Computed values

r2SCAN+rVV10 run on bismuth tin selenide (Bi₆SnSe₁₀) [R-3m] finished: electron eff. mass (ab plane) = 0.15 m₀, electron effective mass along [001] = 1.8 m₀
r2SCAN+rVV10 run on CrMoSe2S2 [P-6m2] finished: electron eff. mass (ab plane) = 1.1 m₀, electron effective mass along [001] = 11 m₀
r2SCAN+rVV10 run on francium silver bromide (FrAg₂Br₃) [Cmcm] finished: electron effective mass along [010] = 0.31 m₀, conduction-band effective mass along a = 0.32 m₀, electron effective mass along [001] = 0.34 m₀
r2SCAN+rVV10 run on Cs₂RuBr₅Cl [I4mm] finished: electron eff. mass (ab plane) = 20 m₀, electron effective mass along [001] = 23 m₀
r2SCAN+rVV10 run on KLiAl2Cl8 [R-3] finished: electron eff. mass (ab plane) = 0.43 m₀, electron effective mass along [001] = 0.47 m₀
r2SCAN+U+rVV10 run on Mo₃N₂Cl₁₁ [Pca2₁] finished: electron effective mass along [001] = 15 m₀, electron effective mass along [010] = 27 m₀, conduction-band effective mass along a = 39 m₀
r2SCAN meta-GGA run on Cs2TmLuO4 [P-3m1] finished: electron eff. mass (ab plane) = 0.38 m₀, electron effective mass along [001] = 0.82 m₀
r2SCAN+U+rVV10 run on MnGe₃Cl₈ [P1] finished: effective electron mass at 7° to the a direction = 0.34 m₀, effective electron mass at 17° to the [110] direction = 1.6 m₀, m_e* (2° from c*) = 28 m₀